* Cl₂MoN₂W (P6̄m2, no. 187): PBE+D3(BJ) unit cell volume 81.59 Å³, number of formula units Z 1
* RuCo₂Ni₂ intermetallic (R3̄m, no. 166): PBEsol volume of the conventional unit cell (hexagonal axes) 167.4 Å³, number of atoms in the cell 15, volume per atom 11.16 Å³
* RhPd₂Pt₈ intermetallic (C2/m, no. 12): r2SCAN volume of the unit cell 332.6 Å³, number of atoms in the cell 22
* Pt₆In intermetallic (R3̄, no. 148): PBEsol unit cell volume (hexagonal axes, 21 atoms) 331.8 Å³, volume per atom 15.80 Å³
* AsIn₃P₂ (P4mm, no. 99): PBE unit-cell volume (Z = 1) 137.3 Å³
* SnPS3 (R-3): rev-vdW-DF2 unit cell volume (hexagonal axes, Z = 6) 720.3 Å³
* tantalum niobium oxide (TaNbO₅) (Pm, no. 6): LDA unit-cell volume 93.64 Å³, number of atoms in the cell 7
* Cd₄Se₃Te (Pmm2, no. 25): r²SCAN+rVV10 volume of the conventional unit cell (8 atoms) 238.7 Å³, volume per atom 29.84 Å³
* Li₂PdIn intermetallic (F4̄3m, no. 216): PBEsol unit cell volume (Z = 4) 251.2 Å³, volume per atom 15.70 Å³
* CaZnAl intermetallic (R3̄m, no. 166): r2SCAN unit cell volume (hexagonal axes) 1097 Å³, number of formula units Z 18, volume per atom 20.31 Å³
* NbMoPt6Zn4 (I4/mmm): PET-MAD-S 1.6 (machine-learned potential) unit cell volume 353.4 Å³, number of atoms in the cell 24
* Ti₂Ru₃RhAl₂ intermetallic (I4̄m2, no. 119): vdW-DF3-opt1 unit cell volume 219.7 Å³, number of formula units Z 2